{"compound": "TiMnRhSn", "space_group": "F-43m", "method": "HSE12", "cell volume [Å³]": 232.9, "number of formula units Z": 4}
{"compound": "rhombohedral Li6AgBiO6", "space_group": "No. 166", "method": "r2SCAN meta-GGA", "unit cell volume (hexagonal axes, 42 atoms) [Å³]": 435.1, "volume per atom [Å³]": 10.36}
{"compound": "D03 Ti3Nb", "method": "r2SCAN meta-GGA", "cell volume V [Å³]": 283.5, "number of formula units Z": 4}
{"compound": "rhombohedral ScZrCoNiAs2", "space_group": "No. 160", "method": "r2SCAN meta-GGA", "volume of the conventional unit cell (hexagonal axes, Z = 3) [Å³]": 292.5, "volume per atom [Å³]": 16.25}
{"compound": "antifluorite K2O", "space_group": "No. 225", "method": "r2SCAN meta-GGA", "unit cell volume (Z = 4) [Å³]": 257.7}
{"compound": "TiNbAl2", "space_group": "Fm-3m", "method": "PET-OMAD-S (machine-learned potential)", "conventional cell volume [Å³]": 257.5, "number of formula units Z": 4, "volume per atom [Å³]": 16.09}
{"compound": "monoclinic SnWO5", "space_group": "No. 6", "method": "DFT (PBEsol)", "cell volume [Å³]": 95.52, "number of formula units Z": 1, "volume per atom [Å³]": 13.65}
{"compound": "rhombohedral Sc3TiRu4", "space_group": "No. 166", "method": "r2SCAN meta-GGA", "volume of the conventional unit cell (hexagonal axes, 24 atoms) [Å³]": 378.0}